According to r2SCAN, LaCuSi2 (space group Cmcm, #63) has an imaginary dielectric function ε_2 (interband only) at 0.5 eV of 58, an imaginary dielectric function ε_2 (interband only) at 0.75 eV of 47, an imaginary dielectric function ε_2 (interband only) at 1 eV of 31, an imaginary dielectric function ε_2 (interband only) at 1.25 eV of 26, an imaginary dielectric function ε_2 (interband only) at 1.5 eV of 27 and an imaginary dielectric function ε_2 (interband only) at 2 eV of 20.
According to r2SCAN+rVV10, NiBi2 (space group Pnma, #62) has an imaginary dielectric function ε_2 (interband only) at 0.5 eV of 80, an imaginary dielectric function ε_2 (interband only) at 0.75 eV of 55, an imaginary dielectric function ε_2 (interband only) at 1 eV of 50, an imaginary dielectric function ε_2 (interband only) at 1.25 eV of 42, an imaginary dielectric function ε_2 (interband only) at 1.5 eV of 36 and an imaginary dielectric function ε_2 (interband only) at 2 eV of 27.
According to r2SCAN+rVV10, Sn5SbTe4 (space group I4/m) has an imaginary dielectric function ε_2 (interband only) at 0.5 eV of 27, an imaginary dielectric function ε_2 (interband only) at 0.75 eV of 12, an imaginary dielectric function ε_2 (interband only) at 1 eV of 22, an imaginary dielectric function ε_2 (interband only) at 1.25 eV of 50, an imaginary dielectric function ε_2 (interband only) at 1.5 eV of 92 and an imaginary dielectric function ε_2 (interband only) at 2 eV of 34.
At the r2SCAN+rVV10 level, K8PaO6 (space group R-3, #148) shows an imaginary dielectric function ε_2 (interband only) at 0.5 eV of 0.00, an imaginary dielectric function ε_2 (interband only) at 0.75 eV of 0.00, an imaginary dielectric function ε_2 (interband only) at 1 eV of 0.05, an imaginary dielectric function ε_2 (interband only) at 1.25 eV of 0.22, an imaginary dielectric function ε_2 (interband only) at 1.5 eV of 0.17 and an imaginary dielectric function ε_2 (interband only) at 2 eV of 0.35.